Cr2ZrTe4 [No. 12] by GGA-PBE → unit cell volume (14 atoms) 367.9 Å³, volume per atom 26.28 Å³
Sr3SnN [Pm-3m] by GGA-PBE → unit cell volume (5 atoms) 145.4 Å³
SrCu2Ge2 [No. 139] by r²SCAN+rVV10 → unit cell volume 181.8 Å³, number of atoms in the cell 10
TiPt2In [Fm-3m] by GAM → unit cell volume (Z = 4) 275.3 Å³, volume per atom 17.21 Å³
Sc10Ag8TlCd [No. 139] by GGA-PBEsol → unit cell volume 793.8 Å³, number of atoms in the cell 40, volume per atom 19.85 Å³
La4SbP2Se [P2/m] by MACE-MPA-0 (machine-learned potential) → unit cell volume 237.3 Å³, number of atoms in the cell 8
ordered Sr0.25Ca0.75Po [No. 221] by PET-MAD-S 1.6 (machine-learned potential) → unit cell volume (8 atoms) 286.9 Å³
CuZnGaO3 [No. 156] by r²SCAN+D3(BJ) → unit cell volume 60.18 Å³, number of formula units Z 1
cubic palladium disulfide by r²SCAN+SOC → unit cell volume (Z = 4) 208.1 Å³
PbSnTe2 [No. 123] by r²SCAN → unit cell volume (Z = 1) 134.8 Å³
AgF2 [Cmce] by DFT-LDA → unit cell volume (12 atoms) 154.6 Å³, volume per atom 12.88 Å³
Mg4RhAu2 [No. 166] by r²SCAN → unit cell volume (hexagonal axes, Z = 3) 382.8 Å³, volume per atom 18.23 Å³
GaTaO4 [Cmmm] by r²SCAN → unit cell volume (Z = 2) 131.3 Å³
Sc2Nb3Si4 [No. 62] by r²SCAN → unit cell volume 605.2 Å³, number of atoms in the cell 36
LaPbTe2 [P4/mmm] by rev-vdW-DF2 → unit cell volume (Z = 1) 141.3 Å³, volume per atom 35.33 Å³
ordered HgSe0.8Te0.2 [No. 119] by GGA-PBEsol → unit cell volume 601.9 Å³, number of atoms in the cell 20
LiNbO3 (lithium niobate) [No. 99] by AM05 → unit cell volume (5 atoms) 62.90 Å³
FeZn2Al6 [No. 189] by PET-OMat-S (machine-learned potential) → unit cell volume (Z = 1) 136.2 Å³
TaCoGe [No. 216] by r²SCAN → unit cell volume 181.7 Å³, number of formula units Z 4
Mg2HfSnO6 [P4/mmm] by GGA-PBEsol → unit cell volume 129.2 Å³, number of atoms in the cell 10
W2Ge [No. 129] by r²SCAN → unit cell volume (6 atoms) 92.64 Å³, volume per atom 15.44 Å³
Ti4NiAg [P4/mmm] by GGA-PBEsol → unit cell volume (6 atoms) 92.34 Å³, volume per atom 15.39 Å³
Cs2WI6 [No. 225] by r²SCAN → unit cell volume (Z = 4) 1541 Å³, volume per atom 42.81 Å³
RuPtNiAl3 [P4mm] by r²SCAN → unit cell volume (Z = 1) 78.78 Å³, volume per atom 13.13 Å³